First-principles data

Compound; Symmetry; Theory; Result
W2CSi; Pmm2, No. 25; PET-MAD-S 1.6 (machine-learned potential); "shear modulus (Hill average) 97.94 GPa; Young's modulus (Hill average) 261.7 GPa; Poisson's ratio (Hill average) 0.336; longitudinal speed of sound in a polycrystal 5.523 km/s; transverse speed of sound in a polycrystal 2.746 km/s; elastic Debye temperature 389.8 K"
LaCuO2; P6_3/mmc, No. 194; PBEsol; "shear modulus (Hill average) 26.23 GPa; Young's modulus (Hill average) 72.94 GPa; elastic constant C11 164.5 GPa; elastic constant C12 72.23 GPa; elastic constant C13 80.81 GPa; elastic constant C33 207.8 GPa"
Au2NiIn; I-4m2; SevenNet-0 (machine-learned potential); "shear modulus (Hill average) 3.32 GPa; Young's modulus (Hill average) 9.85 GPa; elastic constant C11 116.0 GPa; elastic constant C12 112.2 GPa; elastic constant C13 109.6 GPa; elastic constant C33 135.7 GPa"
Cu4HfGeO8; C2/m; SevenNet-l3i5 (machine-learned potential); "shear modulus (Hill average) 36.83 GPa; Young's modulus (Hill average) 100.6 GPa; Poisson's ratio (Hill average) 0.366; longitudinal speed of sound in a polycrystal 5.106 km/s; transverse speed of sound in a polycrystal 2.346 km/s; elastic Debye temperature 351.5 K"